formula; symmetry; functional; result
YNbFe₁₀; No. 47; r²SCAN+SOC; "orbital moment of Nb for c-axis magnetisation -0.029 μ_B; m_orb(Y) for M ∥ b -0.002 μ_B; m_orb(Nb) for M ∥ b -0.030 μ_B"
Ti₃V₂As₃; No. 193; r²SCAN+SOC; "orbital moment of Ti for c-axis magnetisation -0.001 μ_B; orbital moment of Ti for a-axis magnetisation -0.007 μ_B"
SrMnF₆; No. 148; r²SCAN+SOC; "orbital moment of Mn for c-axis magnetisation -0.018 μ_B; orbital moment of Mn for a-axis magnetisation -0.018 μ_B"
V2FeRu3; P4/mmm; r²SCAN+SOC; "orbital moment of V for c-axis magnetisation -0.003 μ_B; orbital moment of V for a-axis magnetisation -0.008 μ_B"
CrVO₃; No. 148; r²SCAN+SOC; "orbital moment of Cr for c-axis magnetisation -0.024 μ_B; orbital moment of V for c-axis magnetisation -0.024 μ_B; orbital moment of Cr for a-axis magnetisation -0.023 μ_B; orbital moment of V for a-axis magnetisation -0.032 μ_B"
Ti2FeRh; P4/mmm; r²SCAN+SOC; "orbital moment of Ti for c-axis magnetisation -0.008 μ_B; orbital moment of Rh for c-axis magnetisation 0.005 μ_B"
YCr₂Al₂₀; No. 227; r²SCAN+SOC; orbital moment of Cr for a-axis magnetisation -0.007 μ_B
CrRh₇; No. 225; r²SCAN+SOC; orbital moment of Cr for a-axis magnetisation 0.011 μ_B
MnCoPdAl; No. 216; r²SCAN+SOC; "orbital moment of Mn for a-axis magnetisation 0.009 μ_B; orbital moment of Co for a-axis magnetisation 0.038 μ_B; orbital moment of Pd for a-axis magnetisation 0.015 μ_B"
Co₇Ni₂; No. 162; r²SCAN+SOC; "orbital moment of Ni for c-axis magnetisation 0.044 μ_B; m_orb(Ni) for M ∥ [1 −1 0] 0.040 μ_B"
ZrCoGe; P4/nmm; r²SCAN+SOC; "orbital moment of Zr for c-axis magnetisation -0.003 μ_B; orbital moment of Co for c-axis magnetisation 0.043 μ_B; orbital moment of Co for a-axis magnetisation 0.038 μ_B"
RbV(SO₄)₂; No. 148; r²SCAN+SOC; "orbital moment of V for c-axis magnetisation -0.028 μ_B; orbital moment of V for a-axis magnetisation -0.035 μ_B"